Simulation summary

According to rev-vdW-DF2, WSeTe in P1 has a unit cell volume of 288.4 Å³ and a number of atoms in the cell of 12. At the DFT (r2SCAN) level, TaNbN in P-3m1 shows a unit cell volume of 81.04 Å³, a number of formula units Z of 2 and a volume per atom of 13.51 Å³. At the r2SCAN+rVV10 level, CuTaF8 in C222_1 shows a unit cell volume (Z = 4) of 532.0 Å³. At the DFT (PBEsol) level, VTi2NbO8 in Cmm2 shows a unit cell volume (Z = 2) of 253.7 Å³. At the DFT (r2SCAN) level, Ca2NiPt3Al4 in P-4m2 shows a unit cell volume of 182.1 Å³, a number of atoms in the cell of 10 and a volume per atom of 18.21 Å³. According to DFT (r2SCAN), Zn2Ti3O8 in P6_3mc has a unit cell volume of 283.1 Å³, a number of formula units Z of 2 and a volume per atom of 10.89 Å³. At the PET-OMat-S (machine-learned potential) level, B-Ta2O5 in C2/c shows a unit cell volume (Z = 4) of 346.7 Å³ and a volume per atom of 12.38 Å³. According to DFT (r2SCAN), Ti2Au8Al in Immm has a unit cell volume of 378.6 Å³ and a number of formula units Z of 2. According to DFT (r2SCAN), Eu3Hf3Sb4 in C2/m has a unit cell volume of 1195 Å³ and a number of formula units Z of 4. According to DFT (r2SCAN), PuTaO6 in C2/m has a unit cell volume (16 atoms) of 234.2 Å³. According to hybrid DFT (HSE06), ditungsten nitride in Pmmn has a unit cell volume of 71.55 Å³ and a number of formula units Z of 2. At the PBE+rVV10L level, BaSrZr2Te6 in P-6m2 shows a unit cell volume of 336.4 Å³ and a number of formula units Z of 1. At the DFT (r2SCAN) level, Ba3MnFe2O9 in P-6m2 shows a unit cell volume (30 atoms) of 379.2 Å³. According to optB88-vdW, Cs3RbO2 in P-4m2 has a unit cell volume of 177.8 Å³ and a number of formula units Z of 1. At the DFT (LDA) level, Ba2ZrTiO6 in Fm-3m shows a unit cell volume of 529.6 Å³, a number of atoms in the cell of 40 and a volume per atom of 13.24 Å³. According to DFT (PBEsol), Mg2SSe in R-3m has a unit cell volume (hexagonal axes) of 225.5 Å³ and a number of atoms in the cell of 12. According to DFT (r2SCAN), CsAu2F7 in P1 has a unit cell volume of 191.7 Å³, a number of atoms in the cell of 10 and a volume per atom of 19.17 Å³. According to MACE-MPA-0 (machine-learned potential), L12 YPd3 in Pm-3m has a unit cell volume (Z = 1) of 72.41 Å³. At the DFT (PBEsol) level, BaCa3Te4 in Cmmm shows a unit cell volume of 542.6 Å³ and a number of atoms in the cell of 16. At the DFT (r2SCAN) level, dimolybdenum boride in Cmcm shows a unit cell volume (12 atoms) of 145.7 Å³. At the DFT (r2SCAN) level, CaLaScCu6 in P6/mmm shows a unit cell volume (18 atoms) of 329.2 Å³. At the revPBE+D3(BJ) level, Mg3Sn in P63/mmc shows a unit cell volume (8 atoms) of 168.5 Å³. According to DFT (r2SCAN), CuFeGe2O6 in C2/c has a unit cell volume of 459.2 Å³, a number of atoms in the cell of 40 and a volume per atom of 11.48 Å³. At the DFT (r2SCAN) level, Li3SbS4 in R3c shows a unit cell volume (hexagonal axes, Z = 6) of 1040 Å³ and a volume per atom of 21.66 Å³.